Simulation summary

At the r²SCAN+rVV10 level, C14H11N3S (C2) shows a cell volume (116 atoms) of 1148 Å³.